First-principles data

compound	symmetry	theory	result
Sr2FeO3I	P4/nmm	r2SCAN meta-GGA	Néel temperature 328 K; mean-field ordering temperature 737 K; Curie–Weiss θ -694 K; magnon bandwidth 82 meV; maximum spin wave speed c_max 35 km s⁻¹
Y3ReO7	C2221	r2SCAN meta-GGA	Néel temperature 58 K